Calculated properties

rhombohedral In₄AlNSb₄ in R3m by GGA-PBEsol → heat of formation 0.20 eV atom⁻¹
rhombohedral Ti₃Pd₂Al₂ in R3̄m by r²SCAN → heat of formation -0.58 eV atom⁻¹
Al8As3Sb5 in R3m, R3m order with 38% unlike pairs by GGA-PBEsol → heat of formation -0.20 eV atom⁻¹
orthorhombic Ga₂AlSb₂As in Imm2 by GGA-PBEsol → heat of formation -0.19 eV atom⁻¹